{"formula": "h-MnHoO3", "xc": "PBE+U", "C33 [GPa]": 286, "C44 [GPa]": 86.8, "C66 [GPa]": 40.5}